Computed values

tetragonal YIrAs in No. 109 by DFT (PBEsol) -> cell volume V (Z = 4) 236.4 Å³, volume per atom 19.70 Å³
orthorhombic Cu7Ag in No. 47 by r2SCAN meta-GGA -> cell volume V (Z = 1) 97.76 Å³
Mn2Pd5Cu in I4/mmm by MACE-MPA-0 (machine-learned potential) -> cell volume V (16 atoms) 239.5 Å³
cubic NiAlGe in No. 216 by rev-vdW-DF2 -> cell volume V (12 atoms) 181.6 Å³
rhombohedral CuSiAsS in No. 160 by DFT (PBEsol) -> cell volume V (hexagonal axes) 224.7 Å³, number of formula units Z 3
orthorhombic SrPtGaSn2 in No. 42 by AM05 -> cell volume V (Z = 4) 474.1 Å³, volume per atom 23.71 Å³
monoclinic Sr2MgSi2O7 in No. 14 by HSE06 hybrid DFT -> cell volume V 658.1 Å³, number of atoms in the cell 48
monoclinic Cd5MgS6 in No. 12 by r2SCAN meta-GGA -> cell volume V 477.3 Å³, number of formula units Z 2, volume per atom 19.89 Å³